Crystal; Space group; System; Method; Remark; Result; expt.
Heusler-type trimanganese silicide; -; -; RPBE; -; formation energy -0.31 eV/atom; formation enthalpy -103 kJ/mol (298 K)
Sr4Cu3Al; Pmm2; -; r²SCAN; -; "colour CIELAB (L*) 82; colour CIELAB (a*) -3; colour CIELAB (b*) 10; colour CIELAB (C*) 11"; -
PtAt2Br2; Cmmm; -; r2SCAN+rVV10; -; "energy above hull 0.0 meV/atom; density 8.22 g/cm³; formation energy with spin-orbit coupling -0.252 eV/atom; states at Fermi level with spin-orbit coupling 0.05 per eV per atom"; -
ScAl2N3; Imm2, orthorhombic; -; mTASK; -; calculated smallest direct gap 3.900 eV; -
SrMg2Sb2; P-3m1, trigonal; at 300 K; r2SCAN+rVV10; -; "median free path (heat carriers) 46 nm; median speed (heat carriers) 2.0 km/s; median lifetime (heat carriers) 22 ps"; -
Na3ScTi2Se6; C2/m; -; r²SCAN; -; "energy above hull 10 meV/atom; cohesive energy 4.18 eV/atom; density 4.30 g/cm³"; -
AlHfZn; I4mm, tetragonal; on the lattice of MgHfZn; HSE06; -; calculated band gap 0.00 eV; -
Rb2AgNbS4; Fddd, orthorhombic; S-site N (N_S); r2SCAN+rVV10 with HSE06 band edges; further charges may be stable; "zero phonon line (electron capture at charge 0) 1.82 eV; relaxation energy (electron capture at charge 0) 0.40 eV; mean phonon energy (electron capture at charge 0) 42 meV; lower bound on the Huang Rhys factor (electron capture at charge 0) 9.4; classical barrier to nonradiative capture (electron capture at charge 0) 1.29 eV; emission peak if radiative (electron capture at charge 0) 1.43 eV"; -
Y2CuAu3Ga4; P-4m2, tetragonal; -; r²SCAN; -; bulk modulus 110 GPa; -
La2Ga3C; Imm2, orthorhombic; -; PET-OMAD-S (machine-learned potential); without LO-TO splitting; highest zone-center phonon 533 cm-1; -
Zr3WN6; Cmc2_1, orthorhombic; (130)-oriented surface, N-terminated, with Zr and N beneath; r²SCAN; -; "filled surface states above valence top 0.52 eV; tensile surface stress averaged over directions 0.0 N/m"; -
RbBrF2; R-3m, rhombohedral; on the lattice of CsBrF2; r²SCAN; -; bulk modulus 6 GPa; -